| Compound | Symmetry | Method | Result |
|---|---|---|---|
| Na5GdMo4O16 | I41/a | r²SCAN | rms displacement along one axis at 298 K (Na) 0.126 Å; rms displacement along one axis at 298 K (Gd) 0.080 Å; rms displacement along one axis at 298 K (Mo) 0.088 Å; rms displacement along one axis at 298 K (O) 0.114 Å |
| TiNbRhIr | I-4m2 | r²SCAN | volume 15.4 Å³/atom |